Calculated properties

With r²SCAN, we obtain for monoclinic WIr₃Co₂ in C2/m, no. 12 (remark: another spin order may be lower) a magnetic moment of 3.70 μB per formula unit. With HISS, we obtain for trigonal Fe₃Co₄Sn₂ in P3̄m1, no. 164 (remark: another spin order may be lower) a magnetic moment of 16.05 μB per formula unit. Calculations on monoclinic MgNiZn₈O₁₀ in Cm, no. 8 with PBE+U (remark: another spin order may be lower) yield a magnetic moment of 2.0 μB per formula unit. With r²SCAN, we obtain for cubic platinum digermanide in Fm3̄m, no. 225 a magnetic moment of 0.00 μB per formula unit. With r²SCAN+rVV10, we obtain for monoclinic In₂SbTe₂ in Pm, no. 6 a magnetic moment of 0.00 μB per formula unit. With HSE06, we obtain for rhombohedral KNdSe₂ in R3̄m, no. 166 (remark: another spin order may be lower) a magnetic moment of 3.0 μB per formula unit. With r²SCAN+rVV10, we obtain for orthorhombic ThMnPo₃ in Cmcm, no. 63 a magnetic moment of 0.00 μB per formula unit. Calculations on hexagonal TlAgSe in P6₃/mmc, no. 194 with r²SCAN yield a magnetic moment of 0.00 μB per formula unit. Calculations on USi3 in Pm-3m with r²SCAN yield a magnetic moment of 0.00 μB per formula unit. With r²SCAN, we obtain for V3Mo2Ru in Cmmm a magnetic moment of 0.00 μB per formula unit. Calculations on orthorhombic strontium hexafluorozirconate in Cmme, no. 67 with r²SCAN yield a magnetic moment of 0.00 μB per formula unit. Calculations on tetragonal CoNi₂Se in P4/nmm, no. 129 with r²SCAN (remark: the magnetic order is undecided) yield a magnetic moment of 3.10 μB per formula unit. With PBE, we obtain for cubic W₂MoCo₂₀C₆ in Fm3̄m, no. 225 (remark: another spin order may be lower) a magnetic moment of 10.06 μB per formula unit. With PBEsol, we obtain for tetragonal Nb₂CoIrPt₈ in P4̄m2, no. 115 (remark: doubtful: two programs disagree under PBEsol; another spin order may be lower) a magnetic moment of 1.74 μB per formula unit. Calculations on cubic In₄GeS₈ in F4̄3m, no. 216 with r²SCAN yield a magnetic moment of 0.00 μB per formula unit. Calculations on triclinic CoC₂N₂S₂ in P1̄, no. 2 with Hartree-Fock yield a magnetic moment of 0.00 μB per formula unit. Calculations on monoclinic Mn₂HfSe₄ in P2/m, no. 10 with r²SCAN+rVV10 yield a magnetic moment of 0.00 μB per formula unit. With HSE06+D3, we obtain for rhombohedral Cd₅SeS₄ in R3m, no. 160 a magnetic moment of 0.00 μB per formula unit. With r²SCAN, we obtain for monoclinic Ba₂CuO₂Se in C2/m, no. 12 a magnetic moment of 0.00 μB per formula unit. With PBEsol, we obtain for rhombohedral CoCu₂Al in R3m, no. 160 (remark: another spin order may be lower) a magnetic moment of 1.00 μB per formula unit. Calculations on orthorhombic TiWCo₅RuAl₄ in Pmmm, no. 47 with PBEsol (remark: another spin order may be lower) yield a magnetic moment of 2.45 μB per formula unit. With PBEsol, we obtain for tetragonal ScCr₂Si₂ in I4/mmm, no. 139 (remark: not the ground state; doubtful) a magnetic moment of 0.78 μB per formula unit. Calculations on Mg2HgZn2Se5 in I-4m2 with r²SCAN+rVV10 yield a magnetic moment of 0.00 μB per formula unit. With HSE06, we obtain for Ca2CuF8 in C2/m (remark: other calculations of this phase find no net moment) a magnetic moment of 1.00 μB per formula unit.